r²SCAN+rVV10 predicts that AlNaCs₂P₂ (space group Ibam, no. 72) has an electric field gradient Vzz at Cs of -4.69 ×10²¹ V/m², a ηQ(Cs) of 0.52, a magnitude of CQ(Cs) of 0.389 MHz, a highest ν_NQR(Cs) of 0.081 MHz, an electric field gradient Vzz at Na of 1.38 ×10²¹ V/m² and a ηQ(Na) of 0.65.
r²SCAN+U predicts that LiVO₄C (space group P2₁/c, no. 14) has an electric field gradient Vzz at Li of 0.068 ×10²¹ V/m², a ηQ(Li) of 0.79, a magnitude of CQ(Li) of 0.066 MHz, a highest ν_NQR(Li) of 0.036 MHz, an electric field gradient Vzz at V of -7.33 ×10²¹ V/m² and a ηQ(V) of 0.43.
r²SCAN predicts that RbK2LiH4 (space group Cmcm) has an electric field gradient Vzz at Rb of -2.02 ×10²¹ V/m², a ηQ(Rb) of 0.73, a magnitude of CQ(Rb) of 6.51 MHz, a highest ν_NQR(Rb) of 3.54 MHz, an electric field gradient Vzz at K of -0.94 ×10²¹ V/m² and a ηQ(K) of 0.97.
r²SCAN+rVV10 predicts that Ca₄Na₃RbBr₁₂ (space group Im-3, no. 204) has an electric field gradient Vzz at Rb of 0.00 ×10²¹ V/m², an electric field gradient Vzz at Na of 1.50 ×10²¹ V/m², a ηQ(Na) of 0.13, a magnitude of CQ(Na) of 3.76 MHz, a highest ν_NQR(Na) of 1.89 MHz and an electric field gradient Vzz at Ca of 0.008 ×10²¹ V/m².
r²SCAN+rVV10 gives Pt₂BiTe₂ (space group P6₃/mmc, no. 194) an electric field gradient Vzz at Bi of 29.7 ×10²¹ V/m², a ηQ(Bi) of 0.00, a magnitude of CQ(Bi) of 303 MHz, a highest ν_NQR(Bi) of 50.5 MHz, an electric field gradient Vzz at Te of -6.38 ×10²¹ V/m² and a ηQ(Te) of 0.00.
r²SCAN gives strontium metaniobate (space group P-31m, no. 162) an electric field gradient Vzz at Sr of -1.44 ×10²¹ V/m², a ηQ(Sr) of 0.00, a magnitude of CQ(Sr) of 10.6 MHz, a highest ν_NQR(Sr) of 1.77 MHz, an electric field gradient Vzz at Nb of 0.30 ×10²¹ V/m² and a ηQ(Nb) of 0.00.
r²SCAN predicts that CrKRbO₄ (space group P2₁/m, no. 11) has an electric field gradient Vzz at Rb of -1.51 ×10²¹ V/m², a ηQ(Rb) of 0.96, a magnitude of CQ(Rb) of 4.86 MHz, a highest ν_NQR(Rb) of 2.78 MHz, an electric field gradient Vzz at K of -2.20 ×10²¹ V/m² and a ηQ(K) of 0.70.
r²SCAN predicts that Pd₆Y₂P₃ (space group P-62m, no. 189) has an electric field gradient Vzz at Y of 3.80 ×10²¹ V/m², a ηQ(Y) of 0.00, an electric field gradient Vzz at P of 0.65 ×10²¹ V/m² and a ηQ(P) of 0.44.